First-principles data

According to r²SCAN+rVV10 with HSE06 band edges, the Sb self-interstitial (Sb_i) in chalcopyrite-type ZnSnSb2 (under the most favorable growth conditions for the defect) (remark: further charges may be stable) has a defect formation energy ΔHD,q (q = 0, EF = EV) of 2.54 eV, a defect formation energy ΔHD,q (q = -1, EF = EV) of 3.00 eV, a defect formation energy ΔHD,q (q = -2, EF = EV) of 3.68 eV and a defect formation energy ΔHD,q (q = -3, EF = EV) of 4.40 eV.